DFT results

According to the Boltzmann equation for a metal (on r2SCAN's electron-phonon coupling, with PBEsol's spin-orbit correction), Hf$_3$C$_2$O (P-3m1) (spin-orbit: if heavy) has a phonon-limited electrical resistivity at 300 K of 21.44 uOhm cm, a phonon-limited resistivity at 300 K along the most conductive direction (r2SCAN, with any spin-orbit correction) of 15.60 uOhm cm, a r2SCAN electrical resistivity anisotropy ratio (max/min, including any SOC correction) of 5.46, an electronic mean free path ℓ at T = 300 K from r²SCAN, with any spin–orbit coupling correction included of 8.8 nm, a Drude momentum relaxation time of electrons at 300 K in r2SCAN, with any spin-orbit coupling correction included of 9.5 fs and an electrical resistivity of a square nanowire 8 nm wide at 300 K (r2SCAN, with any SOC correction) of 28.3 uOhm cm.